Sn₃IrLa₄ in Pmm2, 119Sn Mössbauer spectroscopy | r²SCAN | mean isomer shift against CaSnO3 or SnO2 1.94 mm/s